DFT results

[r²SCAN] Sc12Ni5Sn in Immm, #71: number of 3d electrons per scandium atom in filled states = 1.9, DOS-weighted average of E − E_F over occupied Sc 3d states = -1.50 eV, number of 3d electrons per nickel atom in filled states = 8.9, DOS-weighted average of E − E_F over occupied Ni 3d states = -2.30 eV, number of 5s electrons per tin atom in filled states = 1.4, DOS-weighted average of E − E_F over occupied Sn 5s states = -7.91 eV
[r²SCAN] Sc2ZnSb in Amm2: number of 3d electrons per scandium atom in filled states = 2.0, DOS-weighted average of E − E_F over occupied Sc 3d states = -1.55 eV, number of 3d electrons per zinc atom in filled states = 9.9, DOS-weighted average of E − E_F over occupied Zn 3d states = -7.42 eV, number of 5s electrons per antimony atom in filled states = 1.6, DOS-weighted average of E − E_F over occupied Sb 5s states = -10.28 eV